Calculated properties

Ge3Pd5Sr2 in Ibam was studied in DFT-r2SCAN, where its volume per atom equals 20.0 A^3/atom.
C13H13F3N2O4S in P-1 was studied in r2SCAN+rVV10 shifted to the HSE06 gap, where its zero-frequency electronic refractive index equals 1.71, its optical permittivity ε_opt equals 2.93, its real refractive index (589 nm) equals 1.76, its Δn (long-wavelength limit) equals 0.265, its birefringence at 589 nm equals 0.317 and its Abbe number (νd) equals 18.
MnC4H4O4·4H2O in P-1 was studied in r2SCAN+U+rVV10 shifted to the HSE06 gap, where its zero-frequency electronic refractive index equals 1.58, its optical permittivity ε_opt equals 2.50, its real refractive index (589 nm) equals 1.59, its Δn (long-wavelength limit) equals 0.158, its birefringence at 589 nm equals 0.167 and its Abbe number (νd) equals 60.
N-type carriers in Al2Ru in I4/mmm was studied in HSE06+SOC, where its Seebeck coefficient (1e+18 cm⁻³ doping, 600 K) equals 91 μV/K, its Seebeck coefficient (1e+19 cm⁻³ doping, 600 K) equals -473 μV/K, its Seebeck coefficient (1e+20 cm⁻³ doping, 600 K) equals -342 μV/K and its Seebeck coefficient (1e+21 cm⁻³ doping, 600 K) equals -172 μV/K.